Simulation summary

compound, symmetry, functional, result
Sc6C2PS3, C2/m, r²SCAN, mean Bader basin volume V_Bader of Sc 10.1 Å3; mean Bader basin volume V_Bader of C 18.8 Å3; mean Bader basin volume V_Bader of P 24.9 Å3; mean Bader basin volume V_Bader of S 24.2 Å3
Hf4Fe7Si6, Im-3m, r²SCAN, 11 component of the elastic stiffness tensor in Voigt notation 279 GPa; 12 component of the elastic stiffness tensor in Voigt notation 113 GPa; 44 component of the elastic stiffness tensor in Voigt notation 116 GPa
Mg14SnSb, P-6m2, r²SCAN, Fermi-level DOS including spin-orbit effects 0.38 per eV per atom
AuTiF6, P-1, r²SCAN+U+rVV10, 45 component of the elastic stiffness tensor in Voigt notation 1.6 GPa; 46 component of the elastic stiffness tensor in Voigt notation 9.7 GPa; 56 component of the elastic stiffness tensor in Voigt notation 13.7 GPa